Calculated properties

Within r²SCAN, In2Li5Mg (I4/mmm) is found to have a magnetic moment per atom of 0.00 Bohr magnetons per atom.

Ba6Lu2O18W3 (R-3m) (for T = 300 K) was studied in r²SCAN, where its κ_lat equals 2.5 W m⁻¹ K⁻¹, its lattice thermal conductivity κ_pure of isotopically pure material equals 2.5 W m⁻¹ K⁻¹, its κ_L at 100 nm grain size equals 2.1 W m⁻¹ K⁻¹, its lattice thermal diffusivity (D_lat) equals 1.1 mm²/s, its volumetric heat capacity at constant volume equals 2.31 MJ/(m³ K) and its heat-capacity-weighted relative anharmonic linewidth (% of phonon frequency) equals 2.2.

H2MgO8S2 (P21/c) was studied in r²SCAN (remark: without LO-TO splitting), where its top zone-centre optical mode equals 3343 cm⁻¹.

CrRuV2 (P4/mmm) was studied in r²SCAN, where its bare Drude plasma energy equals 5.06 eV, its lowest unscreened intraband plasma energy over electric-field directions equals 5.01 eV, its ħω of the lowest plasmon equals 10.52 eV, its total solar absorptance of an opaque surface equals 40 %, its visible light transmission (VLT) through a 10 nm film equals 10 % and its bandwidth of hyperbolic dispersion equals 0.00 eV.